DFT results

compound & space group & case & functional & remark & result \\
\hline
monoclinic BiSb$_7$Te$_{12}$ & C2/m & n-type conduction & r²SCAN + SOC & The undoped crystal's own electrons and holes change the coefficient by 10 μV/K or more up to 10¹⁸ per cm³ at 300 K, up to 10¹⁹ at 600 K and up to 10²⁰ at 900 K, and the second set's often at heavier doping and lower temperature too. Those values, of which some even have their sign reversed, hang on the gap, and on giving electrons and holes the same relaxation time. r2SCAN usually makes a gap too narrow. In the DFT code and without spin-orbit coupling, HSE06 gives these bands a gap of 0.48 eV & Seebeck coefficient at 300 K (doping 1e+18 per cm³) -162 μV/K; Seebeck coefficient at 300 K (doping 1e+19 per cm³) -176 μV/K; Seebeck coefficient at 300 K (doping 1e+20 per cm³) -61 μV/K; Seebeck coefficient at 300 K (doping 1e+21 per cm³) -18 μV/K \\
monoclinic Zr$_2$Ti$_3$N$_6$ & C2/m & - & DFT-r2SCAN & - & net moment 0.00 μB per atom \\
corundum (Al$_2$O$_3$) & - & complex formed by substitutional C on the Al site and an O interstitial (C$_{\mathrm{Al}}$–O$_{\mathrm{i}}$) & PBE0 & the host may rearrange around C_Al–O_i(+3) & transition level above valence band (+3/+2) 0.88 eV \\
orthorhombic Ac$_3$CBi & Pnma & - & DFT-r2SCAN & - & volume 32.4 Å³ per atom \\
Cd3Zn2Se2Te3 & Imm2 & (100) surface, 4.3 Å film & DFT-r2SCAN & - & surface electron affinity 3.42 eV \\
InSb & - & - & HSE06 + SOC & - & undoped Seebeck coefficient (300 K) -164 μV/K; undoped Seebeck coefficient (600 K) -101 μV/K; undoped Seebeck coefficient (900 K) -88 μV/K \\
rhombohedral CrRu$_2$In & R$\bar{3}$m & - & PBEsol+SOC & not the ground state & net moment 0.00 μB per atom \\
trigonal MgCdZn$_4$S$_6$ & P3m1 & - & DFT-PBEsol & - & elastic Debye temperature 312.1 K \\
tetragonal Sc$_2$Mg$_2$Fe & I4/mmm & - & DFT-r2SCAN & - & plasma frequency 3.86 eV; rms Fermi velocity 4.48 ×10⁵ m/s; resistivity times mean free path 17.3 ×10⁻¹⁶ Ω m²; lowest plasma frequency 1.19 eV; highest plasma frequency 4.66 eV; resistivity times mean free path along best axis 12.3 ×10⁻¹⁶ Ω m² \\
Zr3Rh2PtZn3 & P-62m & - & DFT-r2SCAN & - & shear modulus 42.3 GPa; Young's modulus 116 GPa; Poisson ratio 0.38; density 9.47 g/cm³; hydrostatic bulk modulus 154 GPa; universal anisotropy index 0.50 \\
TlK2RbBr6 & R3 & - & r²SCAN+rVV10 & - & field gradient Vzz (Rb) 1.77 ×10²¹ V/m²; field gradient's asymmetry (Rb) 0.00; quadrupole coupling size (Rb) 5.71 MHz; highest NQR line (Rb) 2.85 MHz; field gradient Vzz (Tl) -0.26 ×10²¹ V/m²; field gradient's asymmetry (Tl) 0.00 \\
Hf3Pd7 & C2/m & - & DFT-r2SCAN & - & interband ε2 (0.5 eV) 39; interband ε2 (0.75 eV) 26; interband ε2 (1 eV) 27; interband ε2 (1.25 eV) 27; interband ε2 (1.5 eV) 22; interband ε2 (2 eV) 19 \\
tetragonal Hf$_8$Si & I4/mmm & - & DFT-PBEsol & - & bulk modulus 118 GPa \\
trigonal KNaSO$_4$ & P$\bar{3}$m1 & p-type carriers & r²SCAN + SOC & The holes are so heavy that they may hop rather than move in bands, which the calculation assumes & Seebeck coefficient at 600 K (doping 1e+18 per cm³) 867 μV/K; Seebeck coefficient at 600 K (doping 1e+19 per cm³) 669 μV/K; Seebeck coefficient at 600 K (doping 1e+20 per cm³) 471 μV/K; Seebeck coefficient at 600 K (doping 1e+21 per cm³) 272 μV/K \\
orthorhombic CdSnO$_2$ & Pmm2 & - & rVV10 & - & computed smallest direct gap 0.347 eV \\
Zr3VC2N2 & R-3m & - & PET-OMat-S (machine-learned potential) & not the ground state & lowest optical phonon at the zone centre (negative if imaginary) 122.1 cm⁻¹ \\
C2/m As$_2$Te$_3$ (100) on R$\bar{3}$m RbDyS$_2$ (11$\bar{2}$0), lattice match 2 & - & - & r²SCAN+rVV10 with HSE06 band edges & 4f levels left out & valence offset (film less substrate) 0.753 eV; conduction offset (film less substrate) -1.72 eV \\
cubic RhSi$_2$ & Fm$\bar{3}$m & - & rMS-RPBEl & - & volume 15.1 Å³ per atom \\
rhombohedral KPrS$_2$ & R$\bar{3}$m & - & r²SCAN+rVV10 & - & electrons per atom (filled shells, K 3p) 6.0; band centre from the valence band top (filled shells, K 3p) -12.53 eV; electrons per atom (filled shells, Pr 5d) 1.8; electrons per atom (filled shells, S 3p) 4.9; band centre from the valence band top (filled shells, S 3p) -1.19 eV \\
rhombohedral Sc$_4$Co$_2$CuGa & R$\bar{3}$m & - & DFT-r2SCAN & - & plasma frequency 3.72 eV; rms Fermi velocity 4.44 ×10⁵ m/s; resistivity times mean free path 17.0 ×10⁻¹⁶ Ω m²; lowest plasma frequency 3.42 eV; highest plasma frequency 3.86 eV; resistivity times mean free path along best axis 15.7 ×10⁻¹⁶ Ω m² \\
tetragonal Sc$_2$ZrIn$_3$ & P4/mmm & - & DFT-r2SCAN & - & reflectance (450 nm) 49 %; reflectance (550 nm) 47 %; reflectance (633 nm) 47 %; reflectance (650 nm) 47 % \\
orthorhombic LaY$_2$Ga & Pmm2 & - & MS-PBEl & doubtful: it includes the strain energy of another functional's geometry & energy of formation -0.20 eV per atom \\
cubic HfZrMnIr & F$\bar{4}$3m & - & DFT-r2SCAN & - & states at the Fermi level per eV per atom of its element (Hf 5d) 0.15; states at the Fermi level per eV per atom of its element (Zr 4d) 0.16; states at the Fermi level per eV per atom of its element (Mn 3d) 0.19; states at the Fermi level per eV per atom of its element (Ir 5d) 0.067 \\
hexagonal Zr$_5$Pb$_3$P & P6$_3$/mcm & - & DFT-r2SCAN & - & resistivity times mean free path along worst axis 33.8 ×10⁻¹⁶ Ω m² \\
SmPdAl & Pnma & - & DFT-r2SCAN & - & plasma frequency 3.14 eV; rms Fermi velocity 4.08 ×10⁵ m/s; resistivity times mean free path 22.3 ×10⁻¹⁶ Ω m²; lowest plasma frequency 2.59 eV; highest plasma frequency 3.56 eV; resistivity times mean free path along best axis 19.3 ×10⁻¹⁶ Ω m² \\
trigonal CdAlIO$_6$ & P$\bar{3}$1c & - & r²SCAN shifted to the HSE06 gap & - & onset of direct absorption at 1 per μm 4.41 eV; computed onset above band gap 0.50 eV; onset of direct absorption at 10 per μm 5.17 eV; direct absorption at 589 nm 0.00 per μm; efficiency of an ideal solar cell 0.5 μm thick by direct absorption 0.0 % \\
non-crystalline Sn$_{0.54}$Mg$_{0.25}$Hf$_{0.16}$In$_{0.05}$O$_{1.72}$ & - & - & r²SCAN+rVV10 & a learned potential made the glass & density 6.533 g/cm³; Young's modulus 133 GPa; mean coordination of the cations 5.78; mean bond length 2.078 Å; formation energy -2.33 eV/atom \\
rhombohedral BiScTe$_3$ & R3m & substitutional Zr on the Sc site (Zr$_{\mathrm{Sc}}$) & r²SCAN+rVV10 with HSE06 band edges & - & zero phonon line (hole capture at charge 0) 0.86 eV; relaxation energy (hole capture at charge 0) 0.11 eV; emission peak if radiative (hole capture at charge 0) 0.75 eV; emission width at 300 K (hole capture at charge 0) 0.17 eV \\
I$\bar{4}$2d SiO$_2$ (100) covered by Pm$\bar{3}$m MgAg (100) & - & - & r²SCAN+rVV10 & - & shortest distance across 1.95 Å \\
tetragonal Hf$_2$NiAg$_3$ & P4mm & - & DFT-r2SCAN & - & states at the Fermi level 0.24 per eV per atom \\
hexagonal Ba$_5$GaAl$_5$ & P$\bar{6}$m2 & - & DFT-r2SCAN & - & mean Bader charge (Ba) 1.03 e; mean Bader charge (Ga) -1.82 e; mean Bader charge (Al) -0.66 e \\
monoclinic Ba$_3$TeO$_6$ & P2$_1$/c & - & DFT-HSE06 & - & computed least direct gap 5.30 eV; computed band gap with spin-orbit coupling 5.19 eV; computed least direct gap with spin-orbit coupling 5.31 eV \\